Calculated properties

Task: estimate the HSE06 + spin-orbit coupling result for hole transport in 2H-copper gallium oxide (#194).
Answer: peak τ-scaled power factor σS²/τ at room temperature 48 ×10¹⁰ W/(m K² s), peak τ-scaled power factor σS²/τ at 600 K 86 ×10¹⁰ W/(m K² s) and peak τ-scaled power factor σS²/τ at 900 K 110 ×10¹⁰ W/(m K² s)

Q: What does r2SCAN + spin-orbit coupling give for conduction-band electrons in AlBiO3 (#26)?
A: The peak τ-scaled power factor σS²/τ at room temperature is 4.9 ×10¹⁰ W/(m K² s), the peak τ-scaled power factor σS²/τ at 600 K is 14 ×10¹⁰ W/(m K² s) and the peak τ-scaled power factor σS²/τ at 900 K is 24 ×10¹⁰ W/(m K² s).

Task: estimate the r2SCAN + spin-orbit coupling result for hole transport in Cu2ZnSnS4 (CZTS) (#111) (remark: The undoped crystal's own electrons and holes change the coefficient by 10 μV/K or more up to 10¹⁸ per cm³ at 300 K, up to 10²⁰ at 600 K and up to 10²⁰ at 900 K, and the second set's often at heavier doping and lower temperature too. Those values, of which some even have their sign reversed, hang on the gap, and on giving electrons and holes the same relaxation time. r2SCAN usually makes a gap too narrow. HSE06 gives these bands a gap of 0.98 eV).
Answer: peak τ-scaled power factor σS²/τ at room temperature 14 ×10¹⁰ W/(m K² s), peak τ-scaled power factor σS²/τ at 600 K 44 ×10¹⁰ W/(m K² s) and peak τ-scaled power factor σS²/τ at 900 K 72 ×10¹⁰ W/(m K² s)

Task: estimate the HSE06 + spin-orbit coupling result for conduction-band electrons in BiYO3 (#62).
Answer: peak τ-scaled power factor σS²/τ at room temperature 18 ×10¹⁰ W/(m K² s), peak τ-scaled power factor σS²/τ at 600 K 32 ×10¹⁰ W/(m K² s) and peak τ-scaled power factor σS²/τ at 900 K 39 ×10¹⁰ W/(m K² s)

Task: estimate the r2SCAN + spin-orbit coupling result for electrons in Ga2Ge2O7 (P21/c).
Answer: peak τ-scaled power factor σS²/τ at room temperature 2.3 ×10¹⁰ W/(m K² s), peak τ-scaled power factor σS²/τ at 600 K 6.4 ×10¹⁰ W/(m K² s) and peak τ-scaled power factor σS²/τ at 900 K 12 ×10¹⁰ W/(m K² s)

Task: estimate the r2SCAN + spin-orbit coupling result for conduction-band electrons in CdO (cadmium oxide) (#156) (remark: The undoped crystal's own electrons and holes change the coefficient by 10 μV/K or more up to 10¹⁸ per cm³ at 300 K, up to 10¹⁸ at 600 K and up to 10¹⁹ at 900 K, and the second set's often at heavier doping and lower temperature too. Those values hang on the gap, and on giving electrons and holes the same relaxation time. r2SCAN usually makes a gap too narrow).
Answer: maximum PF/τ at room temperature with a Seebeck coefficient of at least 100 μV/K in magnitude 0.75 ×10¹⁰ W/(m K² s) and maximum PF/τ at 600 K with a Seebeck coefficient of at least 100 μV/K in magnitude 2.4 ×10¹⁰ W/(m K² s)

Task: estimate the r2SCAN + spin-orbit coupling result for hole transport in PrRbS2 (#166).
Answer: maximum PF/τ at room temperature with a Seebeck coefficient of at least 100 μV/K in magnitude 7.1 ×10¹⁰ W/(m K² s)

Q: What does HSE06 + spin-orbit coupling give for electrons in θ-TaN (P-6m2)?
A: The maximum PF/τ at room temperature with a Seebeck coefficient of at least 100 μV/K in magnitude is 8.7 ×10¹⁰ W/(m K² s).